La₂PtCuGe₂ (space group P6̄m2, no. 187) | PET-OMat-S (machine-learned potential) | min. optical phonon freq. at Γ (imag. as negative): -45.52 cm^-1